DFT results

[PBE+D3(BJ)] HfZrTa2Te8 (hafnium zirconium tantalum telluride) [P2/m]: conventional cell volume = 320.6 Å³, number of atoms in the cell = 12, volume per atom = 26.72 Å³
[PET-MAD-S 1.6+D3(BJ) (machine-learned potential)] RbZnAs (rubidium zinc arsenide) [P63/mmc]: cell volume V = 165.7 Å³, number of formula units Z = 2